DFT results

1. Zr10AgAu (space group C2/m, #12): PBEsol compression modulus 105 GPa
2. CaPt3Si (space group I4mm, #107): PBEsol compression modulus 159 GPa
3. HfZr2Au4Sn4 (space group I-42m, #121): r2SCAN compression modulus 104 GPa
4. Ta3WMo2 (space group P4/mmm, #123): r2SCAN compression modulus 246 GPa
5. ordered Hf0.75Ti0.25Ru (space group Im-3m, #229): r2SCAN compression modulus 212 GPa
6. C18H10FeN6Ni (space group Pnnm, #58): r2SCAN+rVV10 compression modulus 27 GPa
7. Ba2LaPdO6 (space group Fm-3m, #225): PBEsol compression modulus 131 GPa
8. CaZrTi2O7 (space group C2, #5): MACE-MPA-0 (machine-learned potential) compression modulus 120 GPa
9. Li3CaRu2Ga6 (space group R3m, #160): PET-OMat-S (machine-learned potential) compression modulus 77 GPa
10. AgCuSb (space group F-43m, #216): PET-OMAD-S (machine-learned potential) compression modulus 86 GPa
11. Co3Ir2Pt2 (space group C2/m, #12): r2SCAN compression modulus 250 GPa
12. Ca3NiAl3Ge2 (space group P-62m): r2SCAN compression modulus 70 GPa
13. La4BiSbAs2 (space group P2/m, #10): r2SCAN+rVV10 compression modulus 63 GPa
14. YbAlB4 (space group Cmmm): r2SCAN compression modulus 175 GPa
15. PtNi3Al6 (space group P3m1, #156): PBEsol compression modulus 146 GPa
16. ScNiC2 (space group Amm2): PBEsol compression modulus 186 GPa
17. In4GaPSb4 (space group R3m): SevenNet-l3i5 (machine-learned potential) compression modulus 39 GPa
18. HfNb2C2 (space group Immm, #71): r2SCAN compression modulus 214 GPa
19. CaY2ZrAs4 (space group P2/m, #10): r2SCAN compression modulus 81 GPa
20. Y6Ni20P13 (space group P-6): r2SCAN compression modulus 170 GPa
21. nickel germanide (NiGe) (space group C2/m, #12): r2SCAN compression modulus 151 GPa
22. Co2TaAl3 (space group Cmmm, #65): PBEsol compression modulus 170 GPa
23. Sr3Rh4Ge4 (space group I-43m, #217): r2SCAN compression modulus 102 GPa
24. C22H30N2O12 (space group P-1, #2): r2SCAN+rVV10 compression modulus 20 GPa
25. Ta2VMn (space group P4/mmm, #123): r2SCAN compression modulus 179 GPa
26. calcite calcium carbonate (space group R-3c, #167): HSE06+D3, Reuss's bound, as under hydrostatic pressure compression modulus 81 GPa [measured: bulk modulus 74 GPa (calcite)]
27. Y2CS (space group R3m, #160): PET-OMAD-S (machine-learned potential) compression modulus 102 GPa
28. Sc2CF2 (space group P-3m1, #164): r2SCAN+rVV10 compression modulus 89 GPa
29. CsAuO (space group I4/mmm, #139): r2SCAN+rVV10 compression modulus 30 GPa
30. Ni3Cu (space group P63/mmc, #194): r2SCAN compression modulus 205 GPa
31. Fe3Ir2Pt (space group P4/mmm, #123): r2SCAN compression modulus 237 GPa
32. MgZrNi4 (space group F-43m, #216): r2SCAN compression modulus 166 GPa